a Rh(111) coating on N-ended tungsten carbide-structured TaN(10−12) was studied in r2SCAN+rVV10 (remark: this method failed its lab check), where its work of separation equals 2.91 J m-2, its work of adhesion (limited to the metal's work of cohesion) equals 2.91 J m-2 and its Young's contact angle equals 85 degrees.

TaO(PO4) (Cc) was studied in r²SCAN, where its K_0 equals 81 GPa.